DFT results

Formula & Space group & Method & Remark & Result \\
\hline
ScCoNi2Ga4 & R-3m & r2SCAN & - & energy above hull 104 meV/atom; cohesive energy 4.07 eV/atom; states at Fermi level 0.37 per eV per atom; unenhanced Sommerfeld coefficient 7.04 mJ/(mol K²); density 7.34 g/cm³ \\
TbPt4In & F-43m & r2SCAN & 4f levels left out & energy above hull 45 meV/atom; states at Fermi level 0.57 per eV per atom; unenhanced Sommerfeld coefficient 8.10 mJ/(mol K²); density 16.02 g/cm³; formation energy with spin-orbit coupling -0.861 eV/atom \\
La4Fe2Sn5 & P-1 & r2SCAN & - & energy above hull 109 meV/atom; cohesive energy 4.37 eV/atom; states at Fermi level 0.42 per eV per atom; unenhanced Sommerfeld coefficient 10.9 mJ/(mol K²); density 6.96 g/cm³; formation energy with spin-orbit coupling -0.609 eV/atom \\
Pt6SnTe2 & I4mm & r2SCAN & - & energy above hull 116 meV/atom; cohesive energy 4.88 eV/atom; states at Fermi level 0.32 per eV per atom; unenhanced Sommerfeld coefficient 6.84 mJ/(mol K²); density 14.89 g/cm³; formation energy with spin-orbit coupling -0.176 eV/atom \\
Eu2SiTe2S2 & P21/m & r2SCAN+rVV10 & - & energy above hull 0.0 meV/atom; cohesive energy 4.46 eV/atom; states at Fermi level 0.14 per eV per atom; unenhanced Sommerfeld coefficient 2.24 mJ/(mol K²); density 5.76 g/cm³; formation energy with spin-orbit coupling -1.482 eV/atom \\
Ti4NbS8 & R-3m & r2SCAN & - & energy above hull 63 meV/atom; cohesive energy 5.25 eV/atom; states at Fermi level 0.49 per eV per atom; unenhanced Sommerfeld coefficient 15.1 mJ/(mol K²); density 3.82 g/cm³ \\
Ba3Au2Bi2 & C2/m & r2SCAN+rVV10 & - & energy above hull 78 meV/atom; cohesive energy 3.69 eV/atom; states at Fermi level 0.48 per eV per atom; unenhanced Sommerfeld coefficient 7.98 mJ/(mol K²); density 8.25 g/cm³; formation energy with spin-orbit coupling -0.913 eV/atom \\
Mg3Pt2In & Cmmm & r2SCAN & - & energy above hull 117 meV/atom; cohesive energy 3.76 eV/atom; states at Fermi level 0.30 per eV per atom; unenhanced Sommerfeld coefficient 4.26 mJ/(mol K²); density 9.24 g/cm³; formation energy with spin-orbit coupling -0.587 eV/atom \\
La2IrZn & Amm2 & r2SCAN & - & energy above hull 52 meV/atom; cohesive energy 4.68 eV/atom; states at Fermi level 0.73 per eV per atom; unenhanced Sommerfeld coefficient 6.88 mJ/(mol K²); density 8.62 g/cm³; formation energy with spin-orbit coupling -0.557 eV/atom \\
Mg4In3Bi4 & Immm & r2SCAN+rVV10 & - & energy above hull 76 meV/atom; cohesive energy 2.43 eV/atom; states at Fermi level 0.32 per eV per atom; unenhanced Sommerfeld coefficient 8.2 mJ/(mol K²); density 6.91 g/cm³; formation energy with spin-orbit coupling -0.105 eV/atom \\
ScZn2Al2 & I4/mmm & r2SCAN & - & energy above hull 57 meV/atom; cohesive energy 3.15 eV/atom; states at Fermi level 0.26 per eV per atom; unenhanced Sommerfeld coefficient 3.05 mJ/(mol K²); density 4.48 g/cm³ \\
Ca3Y & R-3m & r2SCAN & - & energy above hull 65 meV/atom; cohesive energy 2.53 eV/atom; states at Fermi level 1.00 per eV per atom; unenhanced Sommerfeld coefficient 9.44 mJ/(mol K²); density 2.16 g/cm³ \\